DFT results

| compound | space group | functional | result |
|---|---|---|---|
| antifluorite Li₂S | No. 225 | PBE | cell volume V 186.2 Å³; number of formula units Z 4 |
| KMgSb | No. 129 | PBE | cell volume V 195.5 Å³; number of atoms in the cell 6 |
| Ag3Au5Zn8 | Pm-3m | PBE | cell volume V (16 atoms) 258.1 Å³ |
| Pb₃Sn₂SeTe₄ | No. 139 | HSE06 | cell volume V 652.5 Å³; number of formula units Z 2 |
| LuFe₄P₂ | No. 136 | r2SCAN | cell volume V 188.6 Å³; number of formula units Z 2 |
| FeCo₃Ni₂ | No. 156 | EAM (force field) | cell volume V (12 atoms) 133.6 Å³ |
| Ca₂YCuOs₄O₁₄ | No. 5 | r²SCAN+U | cell volume V (Z = 2) 522.3 Å³ |
| Pb₂GeSiO₈ | No. 82 | PBEsol | cell volume V 264.1 Å³; number of atoms in the cell 24; volume per atom 11.00 Å³ |
| LiBaB₃S₆ | No. 9 | PET-OMat-S (machine-learned potential) | cell volume V 1029 Å³; number of atoms in the cell 44 |
| RuPd₃Ni₂ | No. 10 | HSE12 | cell volume V 79.38 Å³; number of formula units Z 1 |
| strontiofluorite (SrF₂) | - | vdW-DF-cx | cell volume V 192.6 Å³; number of formula units Z 4 |
| In₃Se₂ | No. 12 | HSE06 | cell volume V 272.6 Å³; number of atoms in the cell 10 |
| RbVF₄ | No. 15 | r²SCAN+U | cell volume V 366.2 Å³; number of formula units Z 4 |
| Ba₆IrAu₂ | No. 58 | r2SCAN | cell volume V (Z = 2) 843.3 Å³; volume per atom 46.85 Å³ |
| Cu2Ti3CrS8 | R-3m | PBEsol | cell volume V (hexagonal axes, 42 atoms) 713.1 Å³; volume per atom 16.98 Å³ |
| In₃AlAs₄ | No. 121 | r²SCAN+rVV10 | cell volume V 425.6 Å³; number of atoms in the cell 16 |
| BaSn(BO₃)₂ | No. 148 | PBEsol | cell volume V (hexagonal axes) 385.2 Å³; number of atoms in the cell 30 |
| Ba2NbTiO6 | P4/mmm | PET-OMAD-S (machine-learned potential) | cell volume V (10 atoms) 131.1 Å³ |
| Tm₂Cd₄Zn₃ | No. 12 | r2SCAN | cell volume V 354.4 Å³; number of formula units Z 2; volume per atom 19.69 Å³ |
| MnSiO₃ | No. 15 | HSE06 | cell volume V 470.0 Å³; number of formula units Z 8 |
| HfPt₂Cu | No. 123 | LDA | cell volume V (4 atoms) 59.44 Å³; volume per atom 14.86 Å³ |
| Be₈HfTa₃ | No. 69 | PBEsol | cell volume V (48 atoms) 556.5 Å³ |
| LaMgPt | No. 62 | r2SCAN | cell volume V (Z = 4) 280.7 Å³ |
| YLuGaN3 | P3m1 | PET-OMAD-S (machine-learned potential) | cell volume V 72.79 Å³; number of atoms in the cell 6 |